cubic SrTiO3 | PBE+U | volume of the unit cell (5 atoms): 62.38 Å³
WB2Se2S2 (P-6m2) | rev-vdW-DF2 | volume of the unit cell: 116.1 Å³ | number of atoms in the cell: 7
Cu3CrF12 (R-3c, no. 167) | r2SCAN+U | volume of the unit cell (hexagonal axes): 1073 Å³ | number of formula units Z: 6
HoB12 (Fm-3m) | r²SCAN | volume of the unit cell: 417.8 Å³ | number of formula units Z: 4 | volume per atom: 8.034 Å³